Q: What does r²SCAN give for cubic AuAlCr₄S₈ (space group No. 216) (600 K)?
A: The lattice thermal conductivity is 1.9 W/(m K), the isotopically pure lattice thermal conductivity is 1.9 W/(m K), the lattice thermal conductivity in 100 nm grains is 1.4 W/(m K), the lattice thermal diffusivity is 0.85 mm²/s, the isochoric heat capacity is 2.20 MJ/(m³ K) and the heat capacity weighted anharmonic linewidth percent of frequency is 2.5.

Q: What does r²SCAN give for tetragonal Y₃InO (space group No. 129)?
A: The energy of formation is -1.5 eV/atom.